Computed values

* tetragonal Ge1 Rb2 Se4 Zn1 (space group P4/nbm): r2SCAN meta-GGA unit-cell volume (Z = 2) 456.3 Å³, volume per atom 28.52 Å³
* orthorhombic Al1 Ga2 P3 (space group Imm2): PET-OMat-S (machine-learned potential) unit-cell volume 250.5 Å³, number of atoms in the cell 12
* hexagonal Ge4 Mn6 Sb2 Sc1 (space group P6/mmm): r2SCAN meta-GGA unit-cell volume (Z = 1) 209.3 Å³
* monoclinic Li2 Mg8 Ni1 (space group C2/m): r2SCAN meta-GGA unit-cell volume (Z = 2) 431.0 Å³, volume per atom 19.59 Å³
* CuZr2O5 (space group P-1): r2SCAN meta-GGA unit-cell volume 543.8 Å³, number of formula units Z 6, volume per atom 11.33 Å³
* orthorhombic Ru5 Si3 (space group Pbam): GGA-PBEsol unit-cell volume (16 atoms) 204.1 Å³, volume per atom 12.76 Å³
* cubic Cs2 F6 Rb1 W1 (space group Fm-3m): r2SCAN-L unit-cell volume (40 atoms) 825.6 Å³, volume per atom 20.64 Å³
* triclinic Fe1 O6 Ti2 Zn1 (space group P1): r2SCAN+U unit-cell volume 105.0 Å³, number of formula units Z 1